Simulation summary

r2SCAN meta-GGA run on rhombohedral Al13Fe3 (space group R3c) finished: electrons per atom (filled shells, Fe 3d) = 7.2, band centre from the Fermi level (filled shells, Fe 3d) = -1.96 eV, electrons per atom (filled shells, Al 3p) = 2.1, band centre from the Fermi level (filled shells, Al 3p) = -4.55 eV
r²SCAN+D3(BJ) run on C8H18N2Te4 (space group C2/m), at 2 GPa finished: lowest optical phonon at the zone centre (negative if imaginary) = -64.89 cm⁻¹